Simulation summary

In experiments on HfO2 (Fm-3m), the density is 10.43 g/cm³ (cubic). In experiments on HfO2 (monoclinic, P21/c), the cohesive energy is 7.81 eV per atom (atomization enthalpy at 298 K, thermochemical cycle). r2SCAN+rVV10 predicts that fluorite HfO₂ has a crystallographic density Dx of 10.88 g/cm3, a decomposition energy ΔEd (compound minus competing phases) of 71 meV atom⁻¹ and a cohesive energy Ec of 7.92 eV per atom. r²SCAN predicts that Tl₆Ge₂O₇ in P3̄ has an effective mass of conduction electrons within the a–b plane of 0.33 m0 and a c-axis electron effective mass of 0.81 m0. r2SCAN with HSE06 band edges gives V_{Se} in ordered BeSe₀.₅S₀.₅ in I4̄2d (remark: further charges may be stable) a luminescence band width at 300 K for capture of a hole by the defect with charge +1 of 0.56 eV. r2SCAN with HSE06 band edges predicts that K vacancy in KNa2O(OH) in I4mm (remark: further charges may be stable) has an unpaired electron count at charge 0 of 1 and an unpaired electron count at charge -1 of 0.00. optPBE-vdW gives a sheet of NbF4 in I4/mmm (2 layers) a cleaving energy of 0.45 J m⁻². r²SCAN gives CaNi₅Ga₂ in Immm a Vzz at the Ca nucleus of -1.35 ×10²¹ V/m², a Ca-site field-gradient asymmetry parameter of 0.84, a magnitude of e²qQ/h at the Ca site of 1.34 MHz, a highest pure quadrupole resonance frequency of calcium of 0.265 MHz, a Vzz at the Ga nucleus of 3.67 ×10²¹ V/m² and a Ga-site field-gradient asymmetry parameter of 0.52. DFT-LDA gives the (111) face of Co₃Ni in Pm3̄m (t_film = 10.0 Å) a net magnetic moment μ of 1.37 μB per atom. r2SCAN+U predicts that Rb3Mn4F12 in Im-3m has a R at λ = 450 nm of 2 %, a R at λ = 550 nm of 1 %, a R at λ = 633 nm of 0.0 % and a R at λ = 650 nm of 0.0 %.